| Crystal | Space group | Method | Result |
|---|---|---|---|
| trigonal Fe₂Ni₇ | P3̄1m, trigonal | EAM (force field) | unit cell volume 99.34 Å³; number of formula units Z 1 |
| trigonal La₃Ga₃Al₂SnO₁₄ | P321, trigonal | DFT (r2SCAN) | unit cell volume 302.2 Å³; number of formula units Z 1 |
| trigonal In₂Ga₂Sb₃As | P3m1, trigonal | DFT (PBEsol) | unit cell volume 240.3 Å³; number of formula units Z 1 |
| tetragonal LuNi₂B₂C | I4/mmm, tetragonal | DFT (PBEsol) | unit cell volume 123.0 Å³; number of atoms in the cell 12 |
| orthorhombic CoNi₃Si₈ | Cmmm, orthorhombic | MACE-MPA-0 (machine-learned potential) | unit cell volume 318.5 Å³; number of atoms in the cell 24 |
| tetragonal Hf₃ZrO₈ | P4̄2m, tetragonal | SCAN+rVV10 | unit cell volume 131.0 Å³; number of formula units Z 1; volume per atom 10.92 Å³ |
| ordered Hf₀.₅Zr₀.₅O₂ | Pc, monoclinic | MACE-MPA-0 (machine-learned potential) | unit cell volume 138.5 Å³; number of atoms in the cell 12 |
| trigonal Hg₂MgSeTe₂ | P3m1, trigonal | DFT (r2SCAN) | unit cell volume 194.8 Å³; number of atoms in the cell 6 |
| tetragonal ordered Hf₀.₂₅Zr₀.₅Ti₀.₂₅S₂ | I4̄2m, tetragonal | DFT (PBEsol) | unit cell volume (24 atoms) 473.7 Å³ |
| tetragonal YFeGa | P4/nmm, tetragonal | DFT (r2SCAN) | unit cell volume (6 atoms) 112.8 Å³; volume per atom 18.81 Å³ |
| dhcp Pr | P6₃/mmc, hexagonal | DFT (r2SCAN) | unit cell volume (4 atoms) 146.3 Å³ |
| Yb6Cu23 | Fm-3m | DFT (r2SCAN) | unit cell volume (116 atoms) 1733 Å³ |
| CuSiO3 | Amm2 | r2SCAN+U+rVV10 | unit cell volume 126.9 Å³; number of atoms in the cell 10; volume per atom 12.69 Å³ |
| monoclinic Na₂MgSi₃O₈ | P2₁, monoclinic | hybrid DFT (HSE06) | unit cell volume (Z = 2) 363.7 Å³; volume per atom 12.99 Å³ |
| tetragonal UGeAs | P4/nmm, tetragonal | DFT (r2SCAN) | unit cell volume 130.7 Å³; number of atoms in the cell 6 |
| hexagonal HfMo₂N₃ | P6̄m2, hexagonal | DFT (PBEsol) | unit cell volume 124.5 Å³; number of atoms in the cell 12; volume per atom 10.38 Å³ |
| orthorhombic CaF₂ | - | r2SCAN+D4 | unit cell volume 146.3 Å³; number of atoms in the cell 12 |
| trigonal SrCu₂PbSb₂ | P3̄m1, trigonal | r2SCAN+SOC | unit cell volume (6 atoms) 152.8 Å³ |
| orthorhombic Hf₃Zr₂N₅ | Immm, orthorhombic | DFT (r2SCAN) | unit cell volume 234.3 Å³; number of formula units Z 2 |
| cubic Y₂O₃ | - | r2SCAN+rVV10 | unit cell volume 1186 Å³; number of atoms in the cell 80 |
| cubic KPbTa₂O₆ | Fm3̄m, cubic | DFT (r2SCAN) | unit cell volume 521.8 Å³; number of atoms in the cell 40; volume per atom 13.05 Å³ |
| MgHgF4 | P21/c | r2SCAN+rVV10 | unit cell volume 147.1 Å³; number of atoms in the cell 12; volume per atom 12.26 Å³ |
| trigonal GaBAs₂ | P3m1, trigonal | PET-OMAD-S (machine-learned potential) | unit cell volume 143.2 Å³; number of formula units Z 2 |
| orthorhombic Ga₃O₂N | Pnma, orthorhombic | DFT (r2SCAN) | unit cell volume 313.4 Å³; number of formula units Z 4 |